Simulation summary

Task: estimate the r2SCAN result for Na6CeO5 in I4mm.
Answer: isochoric heat capacity (50 K) 47 J/(mol K), isochoric heat capacity (100 K) 134 J/(mol K), isochoric heat capacity (200 K) 227 J/(mol K), isochoric heat capacity (298 K) 262 J/(mol K), isochoric heat capacity (600 K) 289 J/(mol K) and isochoric heat capacity (1000 K) 295 J/(mol K)

Task: estimate the PBEsol+DMFT result for W5MoN6 in P3m1 (-2% (0001) biaxial strain).
Answer: electronic heat capacity coefficient γ 18.96 mJ/(mol K²)

Task: estimate the PBEsol+DMFT result for NbS in P-6m2 (+1.5% (0001) biaxial strain).
Answer: electronic heat capacity coefficient γ 3.876 mJ/(mol K²)

Task: estimate the r2SCAN result for CaNi2Al3 in Cmcm.
Answer: energy above hull 18 meV/atom, cohesive energy 4.24 eV/atom, states at Fermi level 0.43 per eV per atom, unenhanced Sommerfeld coefficient 6.06 mJ/(mol K²) and density 4.00 g/cm³

Q: What does r2SCAN give for Sc3Ru2Ag in P4/mmm?
A: The energy above hull is 0.0 meV/atom, the cohesive energy is 5.15 eV/atom, the states at Fermi level is 0.46 per eV per atom, the unenhanced Sommerfeld coefficient is 6.60 mJ/(mol K²) and the density is 7.04 g/cm³.

Q: What does r2SCAN give for ScAg5 in P-62m?
A: The energy above hull is 56 meV/atom, the cohesive energy is 3.16 eV/atom, the states at Fermi level is 0.56 per eV per atom, the unenhanced Sommerfeld coefficient is 7.98 mJ/(mol K²) and the density is 9.06 g/cm³.

Q: What does r2SCAN give for Fe2CuGe2 in Pmma?
A: The isochoric heat capacity (50 K) is 29.5 J/(mol K), the isochoric heat capacity (100 K) is 73.5 J/(mol K), the isochoric heat capacity (200 K) is 107.0 J/(mol K), the isochoric heat capacity (298 K) is 116.0 J/(mol K), the isochoric heat capacity (600 K) is 122.5 J/(mol K) and the isochoric heat capacity (1000 K) is 124.0 J/(mol K).

Q: What does r2SCAN give for Sc4HfCo5 in P4/mmm?
A: The energy above hull is 5 meV/atom, the cohesive energy is 4.94 eV/atom, the states at Fermi level is 0.35 per eV per atom, the unenhanced Sommerfeld coefficient is 8.3 mJ/(mol K²), the density is 6.97 g/cm³ and the formation energy with spin-orbit coupling is -0.332 eV/atom.